r2SCAN meta-GGA gives HfCa2O4 (Pbca, No. 61) a most intense Raman peak of 611 cm^-1, a percentage share of the strongest Raman line in the spectrum's area of 13, a scattering efficiency of the most intense Raman band of 24 ×10⁻⁹ per cm per sr, a Raman efficiency (total) of 190 ×10⁻⁹ per cm per sr and a directionally averaged high-frequency permittivity of 3.72.
r2SCAN meta-GGA gives Hg2GeSiP4 (I-4, No. 82) a most intense Raman peak of 66 cm^-1, a percentage share of the strongest Raman line in the spectrum's area of 29, a scattering efficiency of the most intense Raman band of 3900 ×10⁻⁹ per cm per sr, a Raman efficiency (total) of 14000 ×10⁻⁹ per cm per sr and a directionally averaged high-frequency permittivity of 13.07.
r2SCAN meta-GGA predicts that SnCuSm3S7 (P63, No. 173) has a most intense Raman peak of 347 cm^-1, a percentage share of the strongest Raman line in the spectrum's area of 48, a scattering efficiency of the most intense Raman band of 2900 ×10⁻⁹ per cm per sr, a Raman efficiency (total) of 6000 ×10⁻⁹ per cm per sr and a directionally averaged high-frequency permittivity of 7.08.
r2SCAN meta-GGA gives BaCaGa4O8 (Imm2) a most intense Raman peak of 520 cm^-1, a percentage share of the strongest Raman line in the spectrum's area of 43, a scattering efficiency of the most intense Raman band of 86 ×10⁻⁹ per cm per sr, a Raman efficiency (total) of 200 ×10⁻⁹ per cm per sr and a directionally averaged high-frequency permittivity of 3.32.